Calculations on NaCl-type mercuric selenide with r2SCAN+SOC yield a cell volume (8 atoms) of 187.4 Å³. Calculations on Pd3Sc2S6 (space group P63/mmc) with rev-vdW-DF2 yield a volume of the unit cell of 482.2 Å³ and a number of atoms in the cell of 22. Calculations on orthorhombic magnesium germanium nitride (space group Pna21) with r2SCAN+D3(BJ) yield a conventional cell volume of 187.5 Å³ and a number of formula units Z of 4. Calculations on GeHf5N8 (space group R-3m) with PBE yield a conventional cell volume (hexagonal axes) of 542.3 Å³ and a number of atoms in the cell of 42.